formula	space group	system	theory	remark	result
Sc6BBi2	Fm-3m	-	r2SCAN meta-GGA	-	average Bader charge of Sc 1.09 e; average Bader charge of B -2.52 e; average Bader charge of Bi -2.02 e
Pt2ZnGe2	P-3m1	at 2 GPa	HSE06 hybrid DFT	-	DOS near E_F (about ±0.2 eV) 0.239 states/eV per atom
Na2LiTlCl4	Cmcm	-	r2SCAN+rVV10	-	principal EFG component V_zz at the Na site 0.26 ×10²¹ V/m²; EFG asymmetry (Na) 0.05; absolute value of eQV_zz/h at the sodium nucleus 0.661 MHz; highest Na NQR frequency 0.330 MHz; principal EFG component V_zz at the Li site 0.017 ×10²¹ V/m²; EFG asymmetry (Li) 0.10
KCu6Cl12	R-3	-	r2SCAN+rVV10	-	μ_Cu 0.51 μB
rocksalt LuBi	-	-	r2SCAN with spin–orbit coupling	The undoped crystal's own electrons and holes change the coefficient by 10 μV/K or more up to 10²¹ per cm³ at 300 K, up to 10²¹ at 600 K and up to 10²¹ at 900 K, and the second set's often at heavier doping and lower temperature too. Those values, of which some even have their sign reversed, hang on the overlap, and on giving electrons and holes the same relaxation time. r2SCAN can close a real gap. HSE06 gives these bands no gap	σ/τ (undoped, 300 K) 140 ×10¹⁸ per Ω m s; σ/τ (undoped, 600 K) 140 ×10¹⁸ per Ω m s; σ/τ (undoped, 900 K) 140 ×10¹⁸ per Ω m s
K2Nb3Br9	C2/m	-	r2SCAN+rVV10	-	E_above_hull 0.0 meV atom⁻¹; E_coh per atom 3.88 eV/atom; density ρ 4.42 g/cc
Ca9Y3Co4O24	P1	-	r2SCAN+U	-	hole mass 9° off [1−10] 5.3 m_e; hole mass 15° off [111] 11 m_e; hole mass 24° off [11−1] 19 m_e
BaB2Se4	Cc	-	r2SCAN+rVV10	-	calculated band gap E_g 2.4 eV
PbZnSe2	R3m	-	rVV10	-	lowest ω_opt(Γ) (< 0 if imaginary) 33.85 1/cm
Ba2PtZn3	Fmmm	-	r2SCAN meta-GGA	-	reflectivity for light of wavelength 450 nm 41 %; reflectivity for light of wavelength 550 nm 59 %; reflectivity for light of wavelength 633 nm 63 %; reflectivity for light of wavelength 650 nm 64 %
Ho6PuO12	R-3	-	r2SCAN meta-GGA	-	atomic volume 14 Å³ per atom
Pb4O(BO3)(PO4)	P21/c	-	r2SCAN meta-GGA	-	hole effective mass at 7 degrees from the crystallographic a direction 2.9 m_e; m*_h,b 6.5 m_e; effective hole mass along a direction tilted 7° from the normal to the a–b plane 7.0 m_e